First-principles data

Task: estimate the HSE06 with r²SCAN's spin-orbit shift result for monolayer GaGeTe stacked on monolayer GeBi₂Te₄.
Answer: theoretical band gap of GaGeTe 1.58 eV